{"compound": "tetragonal vanadium tantalum titanium carbide V3Ta2TiC6", "space_group": "P4mm", "method": "SevenNet-0 (machine-learned potential)", "volume [Å³/atom]": 10.0}
{"compound": "LiTlReBr6", "space_group": "P-31c", "method": "r2SCAN+rVV10", "volume [Å³/atom]": 31.0}